Simulation summary

At the DFT-r2SCAN level, Sr3LaAg4 (P4/mmm) shows a hyperbolic window width of 0.00 eV and an average interband ε₂ between 800 and 2500 nm of 19.
According to DFT-r2SCAN, Ag2In5 (I4/mmm) has a hyperbolic window width of 0.00 eV and an average interband ε₂ between 800 and 2500 nm of 79.
At the DFT-r2SCAN level, ZrNb2AlB8 (P6/mmm) shows a hyperbolic window width of 0.00 eV and an average interband ε₂ between 800 and 2500 nm of 30.
At the DFT-r2SCAN level, ScAl5 (Cmmm) shows a hyperbolic window width of 0.00 eV and an average interband ε₂ between 800 and 2500 nm of 57.
At the DFT-r2SCAN level, LaMg2AuSn (I4mm) shows a hyperbolic window width of 0.00 eV and an average interband ε₂ between 800 and 2500 nm of 29.
According to DFT-r2SCAN, Ba6PdAg5 (Cmmm) has a hyperbolic window width of 0.00 eV and an average interband ε₂ between 800 and 2500 nm of 2.5.
According to DFT-r2SCAN, Mg2Rh (P-62m) has a hyperbolic window width of 0.00 eV and an average interband ε₂ between 800 and 2500 nm of 22.
At the DFT-r2SCAN level, La4Ir2Cu (C2/m) shows a hyperbolic window width of 0.00 eV and an average interband ε₂ between 800 and 2500 nm of 36.
At the DFT-r2SCAN level, Mg5Ag4Al4 (I4/m) shows a hyperbolic window width of 0.00 eV and an average interband ε₂ between 800 and 2500 nm of 68.
According to DFT-r2SCAN, RuPd3Al4 (P4/mmm) has a hyperbolic window width of 0.00 eV and an average interband ε₂ between 800 and 2500 nm of 28.
At the DFT-r2SCAN level, Zr3Rh (P4/mmm) shows a hyperbolic window width of 0.00 eV and an average interband ε₂ between 800 and 2500 nm of 49.